DFT results

We ran r2SCAN on hexagonal Mn₃Al₉Si (P6₃/mmc) and found that its elastic compliance sum S11 + S12 at 0 K is 3.50 1/TPa, its elastic compliance S13 at 0 K is -0.82 1/TPa and its elastic compliance S33 at 0 K is 5.04 1/TPa.
We ran r2SCAN on tetragonal AgCu₂SbS₄ (I4̄2m) and found that its elastic compliance sum S11 + S12 at 0 K is 15.4 1/TPa, its elastic compliance S13 at 0 K is -10.6 1/TPa and its elastic compliance S33 at 0 K is 26.4 1/TPa.
We ran r2SCAN on orthorhombic ScGe (scandium monogermanide) (Cmcm) and found that its elastic compliance S11 at 0 K is 7.71 1/TPa, its elastic compliance S22 at 0 K is 4.80 1/TPa, its elastic compliance S33 at 0 K is 6.94 1/TPa, its elastic compliance S12 at 0 K is -1.08 1/TPa, its elastic compliance S13 at 0 K is -3.21 1/TPa and its elastic compliance S23 at 0 K is -0.17 1/TPa.
We ran r2SCAN on benitoite-type BaSnSi₃O₉ and found that its elastic compliance sum S11 + S12 at 0 K is 5.30 1/TPa, its elastic compliance S13 at 0 K is -2.21 1/TPa and its elastic compliance S33 at 0 K is 6.86 1/TPa.